r²SCAN+rVV10 predicts that RbLiTcCl6 in P-31c has a Bader volume averaged over Rb sites of 28.3 Å3, a Bader volume averaged over Li sites of 3.5 Å3, a Bader volume averaged over Tc sites of 12.4 Å3 and a Bader volume averaged over Cl sites of 31.1 Å3.

PET-MAD-S 1.6 (machine-learned potential) gives Sn2Te2Se in Cmc21 (-1.5% uniaxial strain along [100]) a mean atomic volume of 31 Å³ per atom.

DFT-HSE06 predicts that C<sub>4</sub>H<sub>6</sub>NiO<sub>6</sub> in P2<sub>1</sub>/c, #14 has an optical permittivity ε<sub>opt</sub> of 2.61, an optical refractive index of 1.61, a birefringence of 0.078, a normal-incidence reflectivity from ε<sub>∞</sub> of 0.055 and an α<sub>el</sub> of 12.1 Å³ per formula unit.

DFT-r2SCAN predicts that Sr4Au3Sb in I4/mmm has an average DOS within approximately ±0.2 eV of the Fermi level of 0.545 states/eV per atom.

r²SCAN+rVV10 gives CuAuAl2Te4 in I-4 a per-axis rms displacement of Cu atoms from equilibrium at 298 K of 0.137 Å, a per-axis rms displacement of Au atoms from equilibrium at 298 K of 0.169 Å, a per-axis rms displacement of Al atoms from equilibrium at 298 K of 0.111 Å and a per-axis rms displacement of Te atoms from equilibrium at 298 K of 0.110 Å.

r²SCAN+rVV10 predicts that P63/m Ti3Se4(10-10) on R-3c GaF3(10-14) has a minimum atom–atom distance between film and substrate of 2.04 Å and an interfacial dipole energy of -2.40 eV.

r²SCAN+SOC predicts that Pt<sub>2</sub>B in Pnnm, #58 has an average DOS within approximately ±0.2 eV of the Fermi level of 0.245 states/eV per atom.

HSE06 + SOC predicts that electron transport in BaSnS<sub>2</sub> in P2<sub>1</sub>/c, #14 has a thermoelectric power at 900 K and a carrier density of 1e+18 cm⁻³ of -679 μV/K, a thermoelectric power at 900 K and a carrier density of 1e+19 cm⁻³ of -481 μV/K, a thermoelectric power at 900 K and a carrier density of 1e+20 cm⁻³ of -286 μV/K and a thermoelectric power at 900 K and a carrier density of 1e+21 cm⁻³ of -112 μV/K.